First-principles data

trigonal BaO6PtRu (P312) by GGA-PBEsol => magnetic moment per atom 0.22 μB/atom
tetragonal AlCaPt2Ti (I-4m2) by GGA-PBEsol (remark: without LO-TO splitting) => maximum zone-center phonon frequency (no LO-TO splitting) 333 cm-1